First-principles data

Compound  Symmetry  Case  measured  Method  Remark  Result
Cs2Ag2ZnHgSe4  C222  -  -  HSE03+SOC  -  electron effective mass m* 0.19 m_0
fcc Ir  Fm-3m  -  bulk modulus 363 GPa  r²SCAN  -  incompressibility 379 GPa
HfNiCuAl  P-3m1  -  -  r²SCAN  metallic, and in good metals electrons carry most of the heat  bulk-to-shear modulus ratio 1.85; longitudinal sound velocity 5.36 km s⁻¹; shear wave velocity 3.00 km s⁻¹; average acoustic velocity 3.34 km s⁻¹; TD 407 K; minimum phonon thermal conductivity 1.1 W/mK
V3Ni  Pm-3n  Bi substituting for Ni, 1 in 8  -  SevenNet-0 (machine-learned potential)  -  ΔE_sub 2.85 eV
MoMnCo2  P4/mmm  -  -  r²SCAN  -  CIE L* 80; a* (CIELAB colour) -1; CIELAB yellow-blue coordinate b* -3; chroma in the CIE L*a*b* colour space 3
BaPd2Ag  R-3m  -  -  r²SCAN  -  density of electronic states at εF 0.32 per eV per atom
ZrMoGe4  Cmmm  in the unit cell of WMoGe4  -  r²SCAN  -  electron-phonon coupling parameter 0.371; mean free path le of conduction electrons at 300 K 9.470 nm
film of cubic CoSi2(110) on orthorhombic Li2PdO2(001)  -  -  -  r²SCAN+rVV10  -  shortest nearest-neighbor distance across the interface 2.20 Å; interfacial dipole 1.51 eV
KZnAs  P-6m2  temp. 300 K  -  r²SCAN+rVV10  -  wavenumber below which vibrational modes carry 50% of the heat current 67 cm-1; wavenumber below which vibrational modes carry 90% of the heat current 139 cm-1
Ba2Rh3PtSn4  P-4m2  -  -  r²SCAN  -  volume 23.6 Å^3/atom
NbPt  P2/m  -  -  SCAN+rVV10  -  density of states N(E) averaged over approximately EF ± 0.2 eV 0.448 states/eV per atom
W3Si4  I4/mmm  (100) surface, 4.8 Å film  -  r²SCAN  -  density of states N(E) averaged over approximately EF ± 0.2 eV 0.616 states/eV per atom
C7H7NO5U  P-1  -  -  r²SCAN+rVV10  -  energy separation ΔE to the next valence band 0.16 eV
Y6Zn5Sn  Cmmm  -  -  r²SCAN  -  principal component of the electric field gradient at the tin site -2.23 ×10²¹ V/m²; ηQ(Sn) 0.55
YMnAlO5  Pbam  -  -  r²SCAN+U  -  mean Y on-site force constant 233 N/m; mean Mn on-site force constant 506 N/m; mean Al on-site force constant 336 N/m; mean O on-site force constant 249 N/m
AgCuCdSiSe4  I-4  -  -  r²SCAN with spin–orbit coupling  The undoped crystal's own electrons and holes change the coefficient by 10 μV/K or more up to 10¹⁸ per cm³ at 600 K and up to 10¹⁹ at 900 K, and the second set's often at heavier doping and lower temperature too. Those values, of which some even have their sign reversed, hang on the gap, and on giving electrons and holes the same relaxation time. r2SCAN usually makes a gap too narrow. HSE06 gives these bands a gap of 1.32 eV  intrinsic carrier concentration at 600 K 4.7e+16 cm^-3; intrinsic carrier concentration at 900 K 8.6e+17 cm^-3